Calculated properties

When SrPrIO₆ (space group P3̄1c) is calculated with DFT (r2SCAN), the mh* (ab plane) is 7.1 m₀ and the c-axis hole mass mh,c is 5.1 m₀.
When TiNbNi₈Ga₂ (space group P1̄) is calculated with DFT (PBEsol), the S-wave velocity of the polycrystalline material is 2.796 km/s and the Debye temperature from elastic constants is 410.7 K.
We ran hybrid DFT (HSE06) on Fe₂S₃N (space group Cc) and found that its net magnetization is 0.17 μB per atom.
We ran r2SCAN with HSE06 band edges on a Ca vacancy defect in CaCN₂ (space group R3̄m) and found that its (-/2-) charge transition level above the VBM is 1.46 eV and its (-/2-) charge transition level below the CBM is 3.36 eV.
When a Cd-for-In substitution (site 3 of 4) in In₄Ga₂AlP₇ (space group R3m) (1 in 12) is calculated with hybrid DFT (HSE06), the calculated HOMO-LUMO energy gap ΔEHL is 0.000 eV.
We ran DFT (PBEsol) on Ba₂Sr₂CuPdO₄Se₂ (space group I4̄m2) and found that its average DOS within approximately ±0.4 eV of the Fermi level is 0.591 states/eV per atom, its shear modulus (VRH average) is 33.40 GPa, its VRH-averaged elastic modulus E is 85.96 GPa, its highest phonon frequency at q = 0 for the cell used in the calculation is 538.4 cm⁻¹, its ν (Hill average) is 0.287 and its longitudinal sound velocity vl (polycrystalline) is 4.264 km/s.
When Ta₂CN (space group P4/mmm) is calculated with DFT (r2SCAN), the real part of the dielectric constant at a wavelength of 633 nm is -24 and the imaginary permittivity ε″ at 633 nm is 8.9.
We ran DFT (r2SCAN) on YSc₃Ni₂ (space group C2/m) and found that its volume per atom is 19.9 Å3/atom.
When a neutral Au vacancy defect (site 1 of 3) in Sr₂Au₄AgSn₃ (space group P4̄m2) (30-atom cell) is calculated with DFT (r2SCAN), the average outward displacement of the defect's nearest neighbors is -0.073 Å and the maximum host-atom displacement is 0.156 Å.
When MgCr₃Pd₁₂ (space group P4/mmm) is calculated with DFT (r2SCAN), the maximum local spin magnetic moment μ_spin within a sphere is 3.46 μB.
When PbMnInBr₅ (space group C2/c) is calculated with r2SCAN+U+rVV10, the VB1–VB2 splitting in the spin channel of the VBM is 0.04 eV.
When the (301) surface of IrTaO₄ (space group I4₁md) is calculated with DFT (r2SCAN) (remark: may be polar), the specific surface energy is 1.74 J/m^2.
We ran r2SCAN+rVV10 on AgPoBr₄ (space group Cccm) and found that its Ag-site Vzz is 0.79 ×10²¹ V/m², its EFG asymmetry parameter η at the Ag site is 0.59, its Po-site Vzz is 83.4 ×10²¹ V/m² and its EFG asymmetry parameter η at the Po site is 0.02.
When Ga(NH2)F2 (space group Pnma) is calculated with vdW-DF3-opt2, the net magnetization is 0.00 μB per atom.
We ran DFT (r2SCAN) on HfTi₅C₄ (space group C2/m) and found that its hafnium 5d density of states at the Fermi energy per eV per hafnium atom is 0.17, its titanium 3d density of states at the Fermi energy per eV per titanium atom is 0.95 and its carbon 2p density of states at the Fermi energy per eV per carbon atom is 0.11.
We ran DFT (r2SCAN) on CoPt₄Be₃ (space group I4/mmm) and found that its K0 is 217 GPa.
When a N-for-O substitution in HfZr₃O₈ (space group P1) (site 1a at 0.34 0.36 0.4) is calculated with r2SCAN with HSE06 band edges (remark: further charges may be stable), the no. of unpaired electrons for defect charge +3 is 0.00, the no. of unpaired electrons for defect charge +2 is 1, the no. of unpaired electrons for defect charge +1 is 0.00, the no. of unpaired electrons for defect charge 0 is 1 and the no. of unpaired electrons for defect charge -1 is 0.00.
We ran DFT (r2SCAN) on tetragonal YOCl (space group P4/nmm) (at 600 K) and found that its median MFP of heat-carrying phonons is 2.4 nm, its median group velocity of heat-carrying phonons is 3.2 km/s and its median relaxation time of heat-carrying phonons is 0.87 ps.
When Cs₂VCl₄Br₂ (space group I4/mmm) is calculated with r2SCAN+D3(BJ) (remark: doubtful: the run may have ended in a false, metastable or unconverged electronic or spin state), the average DOS within approximately ±0.4 eV of the Fermi level is 0.333 states/eV per atom, the DOS spin polarization near EF is 98.67 % and the maximum site-projected spin moment is 1.080 μB.
When Y₅Ir₂Ga (space group I4/mcm) is calculated with DFT (r2SCAN), the saturation magnetic polarisation Js is 0.028 T and the spin polarization ratio at the Fermi level is 11 %.
We ran DFT (r2SCAN) on a neutral P vacancy defect in MgPd₅P (space group P4/mmm) (P-rich) and found that its unrelaxed formation energy E_f is 3.97 eV and its change in total magnetization is 0.0 μB.
We ran DFT (r2SCAN) on the (211) surface of Si₇C (space group P4̄3m) and found that its specific surface energy is 1.23 J/m^2.
We ran hybrid DFT (HSE06) on Cs3Ba4(CO3)3F5 (space group P63mc) and found that its calculated smallest direct band-gap energy Eg,dir is 6.74 eV and its calculated fundamental gap including spin–orbit effects is 6.74 eV.
When a pair made of an As vacancy defect and H at an interstitial site in cubic BAs (space group F4̄3m) is calculated with hybrid DFT (HSE06) (remark: v_As–H_i(-1) can rearrange into a lower defect; v_As–H_i can rearrange into a lower defect; shallow levels aren't counted), the minimum stable charge is -1 e.
When C₁₄H₉O₁₀S₂Yb (space group P1̄) is calculated with r2SCAN+rVV10, the modulus of rigidity is 14.5 GPa, the elastic modulus (E) is 37.1 GPa, the transverse contraction ratio is 0.28, the theoretical density is 2.54 g/cc, the bulk modulus (K) is 17.6 GPa and the universal anisotropy factor AU is 5.9.
We ran r2SCAN+rVV10 on BaYAgS₃ (space group C2/m) and found that its rate of change of the band gap with pressure is -46.8 meV/GPa, its calculated band gap volume deformation potential is 2.98 eV, its calculated hydrostatic deformation potential of the lowest direct gap (dE/d ln V) is 2.90 eV and its bulk modulus (K) is 63.8 GPa.
When AgCuHgGeS₄ (space group I4̄) is calculated with HSE06 + SOC, the intrinsic Saa(600 K) is -610 uV/K, the intrinsic Saa(900 K) is -391 uV/K, the intrinsic Scc(600 K) is -528 uV/K and the intrinsic Scc(900 K) is -340 uV/K.
When holes in CuAu-ordered GaAlN₂ is calculated with HSE06 + SOC, the Seebeck coefficient at 900 K and a carrier concentration of 1e+18 cm⁻³ is 803 uV/K, the Seebeck coefficient at 900 K and a carrier concentration of 1e+19 cm⁻³ is 605 uV/K, the Seebeck coefficient at 900 K and a carrier concentration of 1e+20 cm⁻³ is 408 uV/K and the Seebeck coefficient at 900 K and a carrier concentration of 1e+21 cm⁻³ is 222 uV/K.
We ran r2SCAN + SOC on NiRuPt₂ (space group Pmmm) and found that its magnetocrystalline anisotropy constant is 1.74 MJ/m³ and its MCA energy is 0.30 meV per magnetic atom.
We ran PET-OMat-S (machine-learned potential) on Ti₄P₅ (space group I4/m) and found that its C44 is 39.50 GPa, its ν (Hill average) is 0.254, its longitudinal sound velocity vl (polycrystalline) is 6.816 km/s, its S-wave velocity of the polycrystalline material is 3.914 km/s and its Debye temperature from elastic constants is 508.1 K.
When K₃Ni₂Cl₇ (space group I4/mmm) is calculated with r2SCAN+U, the VB1–VB2 splitting in the spin channel of the VBM is 0.00 eV.
When the (100) surface of Cd₃ZnO₄ (space group Pmn2₁) (CdZnO₂ termination above O, from the bulk band edges) is calculated with DFT (r2SCAN), the surface ionization potential is 6.17 eV.